Simulation summary

With r2SCAN, we obtain for Fr2NpO4 (space group I4/mmm, tetragonal) an E_hull of 0.0 meV per atom, a mass per unit volume of 8.26 g/cm³ and a SOC-corrected formation energy of -2.675 eV/atom.
With r2SCAN+rVV10, we obtain for AsClO5Rb6 (space group F-43m, cubic) an E_hull of 67 meV per atom, an E_coh of 3.54 eV/atom and a mass per unit volume of 3.45 g/cm³.
Calculations on CaIPSr (space group R3m, rhombohedral) with r2SCAN+rVV10 yield an E_hull of 7 meV per atom, an E_coh of 3.95 eV/atom, a mass per unit volume of 3.75 g/cm³ and a SOC-corrected formation energy of -1.650 eV/atom.
With r2SCAN, we obtain for HO2Sm (space group P2_1/m, monoclinic) (remark: 4f levels left out) an E_hull of 0.0 meV per atom and a mass per unit volume of 6.36 g/cm³.
With r2SCAN+U, we obtain for CrF6Rb3 (space group Fm-3m, cubic) an E_hull of 13 meV per atom and a mass per unit volume of 3.80 g/cm³.
Calculations on F5NbRb (space group C2/c, monoclinic) with r2SCAN yield an E_hull of 61 meV per atom, an E_coh of 4.91 eV/atom and a mass per unit volume of 3.52 g/cm³.
With r2SCAN+U, we obtain for CrO6PaSi (space group P-31c, trigonal) an E_hull of 321 meV per atom, a mass per unit volume of 7.08 g/cm³ and a SOC-corrected formation energy of -2.934 eV/atom.
Calculations on Cs3F6K2Tl (space group C2/m, monoclinic) with r2SCAN yield an E_hull of 32 meV per atom, an E_coh of 3.61 eV/atom, a mass per unit volume of 4.74 g/cm³ and a SOC-corrected formation energy of -2.675 eV/atom.
Calculations on Ca2CmO4 (space group Pbam, orthorhombic) with r2SCAN yield an E_hull of 20 meV per atom, an E_coh of 5.87 eV/atom, a mass per unit volume of 6.51 g/cm³, a M_tot of 0.00 μB per formula unit and a SOC-corrected formation energy of -3.149 eV/atom.
With r2SCAN, we obtain for BaRu2O6 (space group P-31m) an E_hull of 0.0 meV per atom, an E_coh of 5.19 eV/atom and a mass per unit volume of 5.38 g/cm³.
With r2SCAN+U, we obtain for CuRuTaO6 (space group Pc) an E_hull of 33 meV per atom, a mass per unit volume of 7.39 g/cm³ and a SOC-corrected formation energy of -1.835 eV/atom.
Calculations on PbYbF6 (space group C2/m) with r2SCAN yield an E_hull of 128 meV per atom, an E_coh of 4.35 eV/atom, a mass per unit volume of 5.25 g/cm³ and a SOC-corrected formation energy of -3.061 eV/atom.
With r2SCAN, we obtain for KZrF5·H2O (space group P2_1/c, monoclinic) an E_hull of 1 meV per atom, an E_coh of 4.85 eV/atom and a mass per unit volume of 3.23 g/cm³.
Calculations on K4O5Pa (space group P-1, triclinic) with r2SCAN yield an E_hull of 52 meV per atom, an E_coh of 4.73 eV/atom, a mass per unit volume of 4.22 g/cm³ and a SOC-corrected formation energy of -2.368 eV/atom.
With r2SCAN+rVV10, we obtain for C14H16CuN2O6 (space group P-1) an E_hull of 190 meV per atom, an E_coh of 4.88 eV/atom and a mass per unit volume of 1.67 g/cm³.
With r2SCAN, we obtain for F6Fr2GdRb (space group Fm-3m, cubic) an E_hull of 0.0 meV per atom, a mass per unit volume of 5.69 g/cm³ and a SOC-corrected formation energy of -3.492 eV/atom.